DFT results

Task: estimate the r2SCAN meta-GGA result for rhombohedral Ta₇Cr (space group R-3m).
Answer: density of states at the Fermi level with spin-orbit coupling 1.04 per eV per atom and cohesive energy with SOC 6.95 eV/atom

Q: What does r2SCAN meta-GGA give for tetragonal Nb₅VMo₄ (space group P4/mmm)?
A: The magnetic moment per atom is 0.00 μB per atom.